compound, symmetry, method, result
Zn(N3)2, "P21/c, No. 14", r²SCAN+rVV10, unit cell volume (28 atoms) 373.5 Å³
InB3N4, Imm2, r²SCAN+D3(BJ), unit cell volume 181.7 Å³; number of atoms in the cell 16
AlP2N3, "P-3m1, No. 164", DFT (LDA), unit cell volume (Z = 2) 140.6 Å³
RaPbSe2, "R-3m, No. 166", optB88-vdW, "unit cell volume (hexagonal axes, Z = 3) 413.6 Å³; volume per atom 34.47 Å³"
Na3SrB5O10, P-1, r²SCAN+rVV10, volume of the unit cell (Z = 2) 434.7 Å³
FeRu3, "Pmm2, No. 25", DFT-r2SCAN, unit cell volume 52.56 Å³; number of formula units Z 1
rutile-type CoF2, -, r²SCAN+U, cell volume 70.20 Å³; number of formula units Z 2
MgTaOs2, Fm-3m, DFT-r2SCAN, volume of the conventional unit cell (16 atoms) 244.8 Å³